First-principles data

formula & symmetry & theory & result \\
\hline
strontium lanthanum manganese oxide Sr₃LaMn₄O₁₂ & P4̄2m, tetragonal & r²SCAN+U & electron occupation of the 2p subshell per oxygen atom 5.1; mean energy of the filled oxygen 2p states measured from the Fermi level -3.12 eV \\
C₆H₈ClNO₃ & P2₁/c, monoclinic & r²SCAN+rVV10 & electron occupation of the 2p subshell per nitrogen atom 3.5; centre of gravity of the occupied N 2p states with respect to the top of the valence band -6.53 eV; electron occupation of the 3p subshell per chlorine atom 5.7; centre of gravity of the occupied Cl 3p states with respect to the top of the valence band -0.25 eV \\